First-principles data

At the DFT-r2SCAN level, the (0 1 0) surface of Mn2B3 [Cmcm] (terminated by Mn over B) shows a moment within spheres of topmost atoms (Mn) of 3.11 μB.
According to DFT-PBEsol, ZrPt3 [I4/mmm] has an elastic Debye temperature of 325.2 K.
According to HSE06 + spin-orbit coupling, holes in ordered Ba0.5Ca0.5O [Pnma] has a Seebeck coefficient at 600 K (doping 1e+18 per cm³) of 688 μV/K, a Seebeck coefficient at 600 K (doping 1e+19 per cm³) of 490 μV/K, a Seebeck coefficient at 600 K (doping 1e+20 per cm³) of 296 μV/K and a Seebeck coefficient at 600 K (doping 1e+21 per cm³) of 126 μV/K.
According to r2SCAN+rVV10, BaSrGaGeN [P21/m] has a vibrational free energy (50 K) of 32 meV/atom, a vibrational free energy (100 K) of 27 meV/atom, a vibrational free energy (200 K) of 6 meV/atom, a vibrational free energy (298 K) of -26 meV/atom, a vibrational free energy (600 K) of -166 meV/atom and a vibrational free energy (1000 K) of -411 meV/atom.